First-principles data

## Pd3Ag (Imm2)
r2SCAN results
net moment: 0.17 μB/atom

## SbAsTe3 (C2/m), holes
HSE06 + SOC results
Seebeck coefficient at 900 K (doping 1e+18 per cm³): -67 μV/K
Seebeck coefficient at 900 K (doping 1e+19 per cm³): 75 μV/K
Seebeck coefficient at 900 K (doping 1e+20 per cm³): 233 μV/K
Seebeck coefficient at 900 K (doping 1e+21 per cm³): 122 μV/K

## CoP2 (P21/c)
r2SCAN results
mean Bader charge (Co): 0.19 e
mean Bader charge (P): -0.10 e

## TaCo2Te2 (Pnma)
r2SCAN+rVV10 results
bulk modulus: 50 GPa

## C10H24CuN4O14 (P-1)
r2SCAN+rVV10 results
electron density of states mass: 18 m_e
effective density of conduction states at 300 K: 1.9e+21 per cm³
distance to the next conduction band of its spin: 1.11 eV
distance to the conduction bottom of the other spin: 1.11 eV
hole density of states mass: 16 m_e
effective density of valence states at 300 K: 1.7e+21 per cm³

## L12 NbIr3(110) on zinc-blende beryllium telluride (110)
r2SCAN+rVV10 with HSE06 band edges results
remark: this method failed a lab check: a barrier's change between two metals on one substrate
electron barrier: 0.837 eV
hole barrier: 1.55 eV

## AlY2Si2 (Immm)
r2SCAN results
electrons per atom (filled shells, Y 4d): 2.2
band centre from the Fermi level (filled shells, Y 4d): -1.99 eV
electrons per atom (filled shells, Al 3p): 2.2
band centre from the Fermi level (filled shells, Al 3p): -3.32 eV
electrons per atom (filled shells, Si 3p): 3.0
band centre from the Fermi level (filled shells, Si 3p): -2.96 eV

## Sn4ZnNi2 (C2/m)
PBEsol+DMFT results
largest lasting moment of a d shell in the paramagnet: 0.037 μB
largest instantaneous moment of a d shell: 0.942 μB
mass enhancement of the quasiparticles: 1.091

## trigonal calcium iodide (0001) on cubic carbon(111)
r2SCAN+rVV10 results
shortest distance across: 3.09 Å

## lithium ammonium sulfate (NH4LiSO4) (Pna2_1)
r2SCAN shifted to the HSE06 gap results
refractive index at 589 nm (along a): 1.53
refractive index at 589 nm (along b): 1.52
refractive index at 589 nm (along c): 1.51
measured: refractive index = 1.437 (at 589 nm, only one index listed)

## WMoSe4 (Cmm2), holes
HSE06 + SOC results
Seebeck coefficient at 900 K (doping 1e+18 per cm³): 675 μV/K
Seebeck coefficient at 900 K (doping 1e+19 per cm³): 478 μV/K
Seebeck coefficient at 900 K (doping 1e+20 per cm³): 284 μV/K
Seebeck coefficient at 900 K (doping 1e+21 per cm³): 110 μV/K

## amorphous Si:H (12.5 at.% H, 2.4 g/cc)
r2SCAN+rVV10 results
remark: a learned potential made the glass; this method failed its lab check; its conductivities tend to be low
Allen-Feldman thermal conductivity (600 K): 0.769 W/(m K)

## SnMgAsP (I2_12_12_1)
r2SCAN+rVV10 results
vibrational free energy (50 K): 37 meV/atom
vibrational free energy (100 K): 34 meV/atom
vibrational free energy (200 K): 16 meV/atom
vibrational free energy (298 K): -11 meV/atom
vibrational free energy (600 K): -137 meV/atom
vibrational free energy (1000 K): -363 meV/atom

## arsenic triselenide (As2Se3) (P-1), Br(Se), site 2i at 0.32 0.78 0.89
r2SCAN+rVV10 with HSE06 band edges results
zero phonon line (electron capture at charge +1): 1.07 eV
relaxation energy (electron capture at charge +1): 0.54 eV
mean phonon energy (electron capture at charge +1): 11 meV
lower bound on the Huang Rhys factor (electron capture at charge +1): 48.7
classical barrier to nonradiative capture (electron capture at charge +1): 0.14 eV
emission peak if radiative (electron capture at charge +1): 0.54 eV

## ThSrN2 (R-3m)
HSE06 results
complexity factor of the electrons in HSE06: 3.8
electron mass in HSE06, in the lightest direction: 0.40 mₑ
electron mass in HSE06, in the heaviest direction: 0.45 mₑ
assured complexity factor of the electrons in HSE06: 3.8
assured density-of-states mass of the electrons in HSE06: 1.05 mₑ
least vertical distance from the electrons' band to the next, near its edge, in HSE06, up to 5 eV: 3.23 eV

## Pb2ScRuO6 (C2/m)
HSE06 results
computed band gap: 1.35 eV